DFT results

BaCdInBi2 (space group R-3m, No. 166), start: HSE06 / G₀W₀@HSE06 with spin-orbit coupling / classification margin from one-shot GW: 0.41 eV / signed inversion gap at the G0W0 level (negative when bands are inverted): -0.61 eV / lasting inversion energy E_inv at the G_0W_0 level: -0.41 eV